| compound | symmetry | functional | result |
|---|---|---|---|
| Hf$_5$CN$_4$ | R$\bar{3}$m | PET-MAD-S 1.6 (machine-learned potential) | unit cell volume (hexagonal axes, Z = 3) 354.5 Å³ |
| zinc blende ZnO | - | BLYP | volume of the unit cell 102.1 Å³; number of formula units Z 4 |
| CsBeAs | P$\bar{6}$m2 | PET-MAD-S 1.6 (machine-learned potential) | unit cell volume (Z = 1) 78.41 Å³ |
| Ge$_2$SSe | P2$_1$/m | rVV10 | unit cell volume 188.8 Å³; number of formula units Z 2 |
| Si$_2$GeC | P1 | PET-OMat-S (machine-learned potential) | unit-cell volume (12 atoms) 182.9 Å³ |
| GeSbSe$_3$ | R$\bar{3}$ | optPBE-vdW | conventional cell volume (hexagonal axes, 30 atoms) 852.5 Å³; volume per atom 28.42 Å³ |
| Na$_2$ZrGeO$_5$ | P2$_1$/c | r²SCAN | volume of the conventional unit cell (72 atoms) 950.4 Å³ |
| Cs$_3$TaS$_4$ | Cmc2$_1$ | r²SCAN | unit cell volume 1201 Å³; number of formula units Z 4 |
| WRu | P4/mmm | RPBE | unit-cell volume 30.51 Å³; number of formula units Z 1; volume per atom 15.25 Å³ |
| ScIn$_3$Te$_4$ | I$\bar{4}$2m | LDA | unit cell volume 465.6 Å³; number of atoms in the cell 16; volume per atom 29.10 Å³ |
| Ca$_2$TaWO$_6$ | P2$_1$/c | r2SCAN+U | unit-cell volume (20 atoms) 245.4 Å³ |
| wurtzstannite Cu$_2$HgGeS$_4$ | - | r²SCAN | conventional cell volume (Z = 2) 318.4 Å³ |